PdMnCo₂ (#129)
functional: DFT (r2SCAN)
remark: another spin order may be lower
total spin moment: 7.53 μB/formula unit

Al₇InMgLa₇O₂₄ (#1)
functional: DFT (r2SCAN)
remark: the magnetic order is undecided
M_tot per f.u.: 0.99 μ_B

Sn₃AgAu₄Eu₂ (#115)
functional: DFT (r2SCAN)
remark: another spin order may be lower
net magnetic moment: 13.96 μB per formula unit

Ni₃CoLa₄O₁₀ (#2)
functional: HISS
remark: another spin order may be lower
total magnetic moment per formula unit: 5.00 μB